First-principles data

In2HfO5 in Pnma by r²SCAN => energy above hull 109 meV/atom, cohesive energy 5.64 eV/atom, density 7.91 g/cm³, formation energy with spin-orbit coupling -2.471 eV/atom
TlAcI in P-3m1 by r2SCAN+rVV10 => energy above hull 0.0 meV/atom, cohesive energy 3.66 eV/atom, density 7.82 g/cm³, formation energy with spin-orbit coupling -1.136 eV/atom